Simulation summary

r²SCAN predicts that LaCu<sub>2</sub>BS<sub>4</sub> in Ama2 has a cell volume V of 573.4 Å³ and a number of formula units Z of 4.